[r²SCAN] pyrite-type SnO2 (space group Pa-3): unit cell volume (12 atoms) = 133.4 Å³, volume per atom = 11.11 Å³